Formula, Space group, Method, Remark, Formation energy [eV/atom], measured
ScMg2KS4, P-3m1, r²SCAN, -, -1.82, -
Na3HfF7, Cm, r²SCAN, -, -3.53, -
Tl3AsBr6, P21/c, r2SCAN+rVV10, -, -0.74, -
TbSeO3Cl, Pnma, r²SCAN, -, -2.23, -
VCr2AlO6, R3, r2SCAN+U, -, -2.65, -
Co2GeS4, Pmn2_1, r²SCAN, -, -0.45, -
GdNO5H2, P2_1, revPBE+D3, -, -1.46, -
AlCuSiO4, I-4, r²SCAN, -, -2.47, -
Al4GaFe7, Cm, r²SCAN, -, -0.16, -
V2TaS5Se, P3m1, rVV10, -, -0.98, -
Ir3SrSi7, R-3c, r²SCAN, -, -0.60, -
InGaAl8As4P6, Pm, r²SCAN, -, -0.63, -
B3N2As, R32, vdW-DF3-opt2, doubtful: it includes the strain energy of another functional's geometry, -0.56, -
K2TaSCl5, I4mm, rev-vdW-DF2, -, -1.82, -
AlNi8La3, R3m, r²SCAN, -, -0.27, -
In6S7 (hexaindium heptasulfide), P2_1/m, SCAN, -, -0.68, -
V3C2, Fddd, r²SCAN, -, -0.59, -
SC16 gallium monoarsenide, -, r²SCAN, -, -0.29, GaAs (F-43m): formation enthalpy = -17.7 kcal/mol (298 K)
NiNbB3, Cmcm, r²SCAN, -, -0.54, -
Sn3Co2Mn, Cmmm, r²SCAN, -, -0.01, -
MoCoAs2, P6_3/mmc, r2SCAN+rVV10, doubtful: it includes the strain energy of another functional's geometry, -0.28, -
HgZn2S2Te, Imm2, vdW-DF, doubtful: it includes the strain energy of another functional's geometry, -0.47, -
BiZr4As3Se4, Cm, GGA-PBEsol, -, -1.08, -
Fe5Si, Cmmm, r2SCAN+rVV10, doubtful: it includes the strain energy of another functional's geometry, -0.14, -